RPBE gives a CuFe3Mn4As4(100) slab (space group Pm) an Ead of H using RPBE of -0.21 eV, a RPBE adsorption energy of CO of -1.00 eV and a relative adsorption energy Ead(H) − Ead(CO) at the RPBE level of 0.79 eV.
RPBE predicts that a Pd4Tm3Ge4(121) slab (space group Immm) has an Ead of H using RPBE of -0.23 eV, a RPBE adsorption energy of OH of -1.04 eV and a relative adsorption energy Ead(H) − Ead(OH) at the RPBE level of 0.82 eV.